[PBEsol+D3] blue gold (AuIn2): lowest optical phonon at the zone centre (negative if imaginary) = 124.1 cm⁻¹
[r2SCAN+D3(BJ)] stibnite Sb2S3 in Pnma: lowest optical phonon at the zone centre (negative if imaginary) = 23.88 cm⁻¹
[r²SCAN] Rb4KH5 in R-3m: lowest optical phonon at the zone centre (negative if imaginary) = 34.08 cm⁻¹, mean electronic relative permittivity = 2.632, long-wavelength refractive index (mean over directions) = 1.622, birefringence (extraordinary less ordinary index) = 0.001
[GGA-PBEsol] TaTi2Al4 in I4/mmm, No. 139: lowest optical phonon at the zone centre (negative if imaginary) = 94.99 cm⁻¹, resistivity from phonons at 300 K (in the basal plane) = 61.80 μΩ cm, resistivity from phonons at 300 K (along c) = 20.87 μΩ cm, electron-phonon coupling constant λ = 0.314, electrons' mean free path at 300 K = 5.196 nm
[DFT-LDA] GaAl2PAs2 in I-4m2: lowest optical phonon at the zone centre (negative if imaginary) = 80.86 cm⁻¹
[PET-OMat-S (machine-learned potential)] Hg2SeS in C2/m, No. 12: lowest optical phonon at the zone centre (negative if imaginary) = -64.30 cm⁻¹
[r²SCAN] corundum-type V2O3 in R-3c, +2.4% uniaxial strain along [0001]: lowest optical phonon at the zone centre (negative if imaginary) = 183.2 cm⁻¹
[HSE] NiCu2 in P-3m1, +2.25% uniaxial strain along [11-20]: lowest optical phonon at the zone centre (negative if imaginary) = 96.10 cm⁻¹
[r²SCAN] wurtzite cadmium oxide: lowest optical phonon at the zone centre (negative if imaginary) = 58.75 cm⁻¹
[PET-OMat-S (machine-learned potential)] Hg5ZnS5Te in Cm, No. 8: lowest optical phonon at the zone centre (negative if imaginary) = -53.76 cm⁻¹
[HSE] CoNiCd2 in P4/mmm, No. 123: lowest optical phonon at the zone centre (negative if imaginary) = 75.60 cm⁻¹
[GGA-PBEsol] BaPb3S4 in Cmmm, No. 65, under uniaxial strain of +1.6% in the [010] direction, other dimensions fixed: lowest optical phonon at the zone centre (negative if imaginary) = -69.18 cm⁻¹
[r²SCAN] Rb2TiCl4Br2 in I4/mmm, No. 139, biaxially strained by +0.8% in the (001) plane: lowest optical phonon at the zone centre (negative if imaginary) = 24.38 cm⁻¹
[HSE] Cd2Be2SSe3 in Amm2: lowest optical phonon at the zone centre (negative if imaginary) = 46.61 cm⁻¹
[SOGGA] Al5Sb3O3 in Pmm2, No. 25: lowest optical phonon at the zone centre (negative if imaginary) = 38.43 cm⁻¹
[Stillinger-Weber (force field)] Zn2Hg2SeTe3 in P3m1, No. 156, biaxially strained by -0.8% in the (10-10) plane: lowest optical phonon at the zone centre (negative if imaginary) = 31.19 cm⁻¹
[r²SCAN] Fr2SnCl4 in I4/mmm, No. 139 (remark: doubtful): lowest optical phonon at the zone centre (negative if imaginary) = -54.56 cm⁻¹
[GGA-PBEsol] BaAgGa3 in I-4m2: lowest optical phonon at the zone centre (negative if imaginary) = 50.89 cm⁻¹
[SevenNet-l3i5 (machine-learned potential)] beta-Sn in I41/amd, +1.5% uniaxial strain along [100], other dimensions held: lowest optical phonon at the zone centre (negative if imaginary) = 40.88 cm⁻¹
[PET-OMAD-S (machine-learned potential)] BeCd3Se4 in I-42m, No. 121: lowest optical phonon at the zone centre (negative if imaginary) = 51.93 cm⁻¹, mean lattice thermal conductivity at 300 K = 5.167 W/(m K), lattice thermal conductivity across the c axis at 300 K = 5.388 W/(m K), lattice thermal conductivity along the c axis at 300 K = 4.723 W/(m K), mean lattice thermal conductivity at 300 K with a single isotope of each element = 5.301 W/(m K)
[PET-OMAD-S+D3(BJ) (machine-learned potential)] HfSn2S6 in R-3, No. 148, 0.5 GPa: lowest optical phonon at the zone centre (negative if imaginary) = 53.10 cm⁻¹
[GGA-PBEsol] Hf2ZnCu in P4/mmm, No. 123: lowest optical phonon at the zone centre (negative if imaginary) = 92.94 cm⁻¹
[r²SCAN] Au4Al3 in I4/mmm, +1.8% shear strain between [110] and [001]: lowest optical phonon at the zone centre (negative if imaginary) = 38.73 cm⁻¹
[r²SCAN] Sn7S2Se2Te3 in C2/m, No. 12, with the lattice vectors of Pb7S2Se2Te3: lowest optical phonon at the zone centre (negative if imaginary) = -101.0 cm⁻¹
[GGA-PBEsol] Pb3ZnS2Se2 in R3m, No. 160, with the lattice vectors of Pb3CdS2Se2: lowest optical phonon at the zone centre (negative if imaginary) = -39.12 cm⁻¹
[AM05] TiNbVW in F-43m, No. 216, 6 GPa: lowest optical phonon at the zone centre (negative if imaginary) = 181.1 cm⁻¹
[rVV10] CaMgPCl in R-3m, No. 166: lowest optical phonon at the zone centre (negative if imaginary) = 73.71 cm⁻¹
[r²SCAN] GaIn4As3P2 in R3m, No. 160, 2 GPa: lowest optical phonon at the zone centre (negative if imaginary) = 33.85 cm⁻¹
[r²SCAN] InGa5ScP7 in R3m: lowest optical phonon at the zone centre (negative if imaginary) = 26.02 cm⁻¹
[GGA-PBEsol] HfZrWC2 in R3m: lowest optical phonon at the zone centre (negative if imaginary) = 92.13 cm⁻¹
[r²SCAN] Zn4S3Te in R3m, No. 160, uniaxially strained by -3% along [0001]: lowest optical phonon at the zone centre (negative if imaginary) = 40.58 cm⁻¹
[r²SCAN] CsKTl2O2 in Cm: lowest optical phonon at the zone centre (negative if imaginary) = 47.02 cm⁻¹